SmAgUO5 [P21/c, no. 14] | r²SCAN | density: 7.96 g cm⁻³
Be3SiAs2Se2 [Pmc21, no. 26] | HSE06 with spin-orbit coupling where it matters, over all directions | me*: 0.32 m_e
La2IrPd3Sn4 [P-4m2, no. 115] | r²SCAN | computed band gap: 0.00 eV
W4CoCuAl10 [P4/mmm, no. 123] | PET-OMat-S (machine-learned potential) | G_VRH: 92.93 GPa | VRH Young's modulus: 230.9 GPa | second-order elastic constant C11: 243.9 GPa | second-order elastic constant C12: 126.9 GPa | second-order elastic constant C13: 82.83 GPa | second-order elastic constant C33: 272.9 GPa
Zr5Ti7O24 [Pc], Eu on Zr's site, site 2a at 0.78 0.25 0.72 | r2SCAN with HSE06 band edges (remark: further charges may be stable) | ZPL for capture of a valence-band hole (initial charge state -2): 3.62 eV | E_rel (h⁺ capture at q = -2): 0.41 eV | mean energy of the phonons coupled to hole capture by a centre of charge -2: 80 meV | lower bound on the HR factor for hole capture at charge -2: 5.1 | classical NMP hole-capture barrier (initial charge state -2): 6.26 eV | vertical emission energy for radiative hole capture by the -2 state: 3.21 eV
C14H14Sn [P-1, no. 2] | HSE06 | computed minimum direct band gap: 3.59 eV | computed band gap with SOC: 3.47 eV | computed smallest same-k valence-to-conduction gap with SOC: 3.59 eV
KTbS2 [R-3m, no. 166] | r2SCAN+rVV10 (remark: 4f levels left out) | energy above hull (E_hull): 0.0 meV atom⁻¹ | density: 4.24 g cm⁻³
LaOSe [Cmce] | r2SCAN+SOC (remark: The undoped crystal's own electrons and holes change the coefficient by 10 μV/K or more up to 10¹⁹ per cm³ at 900 K, and the second set's often at heavier doping and lower temperature too. Those values hang on the gap, and on giving electrons and holes the same relaxation time. r2SCAN usually makes a gap too narrow. HSE06 gives these bands a gap of 1.38 eV) | intrinsic a-axis conductivity normalised by the relaxation time τ at 600 K: 6e-05 ×10¹⁸ per Ω m s | intrinsic a-axis conductivity normalised by the relaxation time τ at 900 K: 0.0014 ×10¹⁸ per Ω m s | σb/τ (undoped, 600 K): 0.0060 ×10¹⁸ per Ω m s | σb/τ (undoped, 900 K): 0.18 ×10¹⁸ per Ω m s | undoped electrical conductivity over relaxation time along the c axis at 600 K: 0.0061 ×10¹⁸ per Ω m s | undoped electrical conductivity over relaxation time along the c axis at 900 K: 0.18 ×10¹⁸ per Ω m s
CaLa2RuC4 [C2/m, no. 12] | r²SCAN | Re εr at 633 nm wavelength: -0.50 | imaginary part of the dielectric function at 633 nm: 13
GaAl4P5 [Imm2] | r²SCAN | one-dimensional rms displacement of Ga atoms at 298 K: 0.084 Å | one-dimensional rms displacement of Al atoms at 298 K: 0.084 Å | one-dimensional rms displacement of P atoms at 298 K: 0.079 Å
Zn3BeS4 [R3m], at 300 K | r²SCAN | median heat-carrier MFP: 160 nm | median speed of heat-carrying phonons: 2.9 km s⁻¹ | median relaxation time τ of the heat carriers: 50 ps
HfPtS2Se2 [C2/m] | optB88-vdW | lowest zone-center optical phonon frequency (negative if imaginary): -86.30 cm-1
Pd7Sb [Fm-3m] | r²SCAN | lowest zone-center optical phonon frequency (negative if imaginary): 37.56 cm-1 | electron-phonon coupling parameter: 0.358 | electronic mean free path ℓ at 300 K: 3.649 nm
Bi2Sn3S8 [C2/m, no. 12] | r2SCAN+rVV10 | density: 5.02 g cm⁻³
CuInAl4Se8 [C2] | r²SCAN | C11: 78.2 GPa | C12: 34.5 GPa | C13: 12.1 GPa | C22: 63.3 GPa | C23: 33.2 GPa | C33: 78.4 GPa
K2NbRuO6 [P4/mmm, no. 123] | r²SCAN | ΔHf: -2.06 eV atom⁻¹